First-principles data

| compound | space group | system | theory | result |
|---|---|---|---|---|
| tetragonal thallium indium ditelluride | I4/mcm | temperature: 300, carriers: electrons, doping: 19 | r²SCAN | second-best-axis μn at room temperature computed with AMSET 78 cm²/Vs; electrical conductivity at an electron concentration of 10¹⁹ cm⁻³ and 300 K (AMSET) 546 S/cm; CBM deformation potential E_def 1.2 eV |
| sulvanite-type copper vanadium telluride | P-43m | temperature: 300, carriers: electrons, doping: 19 | r²SCAN | second-best-axis μn at room temperature computed with AMSET 20 cm²/Vs; POP share of the total electron scattering rate at room temperature (pure crystal) 83 %; inverse electron lifetime due to polar phonons in the impurity-free crystal at room temperature 29.5 per ps; electron mobility at n = 10¹⁹ cm⁻³ and 300 K (AMSET) 11 cm²/Vs; electrical conductivity at an electron concentration of 10¹⁹ cm⁻³ and 300 K (AMSET) 18 S/cm; maximum n-type thermoelectric figure of merit at room temperature for an assumed κL 0.70 |